crystal, space group, case, theory, remark, result
BeSiS₃, No. 20, -, HSE, -, computed lowest direct bandgap 3.85 eV
ScNi2, Fd-3m, "Ti substituting for Sc, 1 in 8", GGA-PBEsol, -, density of states within about 0.4 eV of the Fermi energy 0.854 states/eV per atom
KScS2, P-3m1, -, BEEF-vdW, -, direction-averaged hole mass mh (harmonic mean) 0.543 m_0; G_VRH 28.86 GPa; E_VRH 71.85 GPa; second-order elastic constant C11 93.25 GPa; second-order elastic constant C12 29.01 GPa
LaLuNi₂Si₄, No. 38, -, r²SCAN, -, DOS at the Fermi level 0.34 per eV per atom
RbMnF₄, No. 14, -, HSE, -, computed bandgap 3.75 eV
HoAgSn, No. 186, -, HSE, 4f levels left out, computed bandgap 0.00 eV
BaCuCoF₆ (100), No. 5, 11.2 Å film, r²SCAN, doubtful: it includes the strain energy of another functional's geometry, specific surface energy 0.44 J m-2
In2ZrBr6, P4/mnc, -, r2SCAN+rVV10 shifted to the HSE06 gap, -, refractive index at 589 nm (E ⊥ c) 2.39; refractive index n in the crystallographic c direction at λ = 589 nm 2.40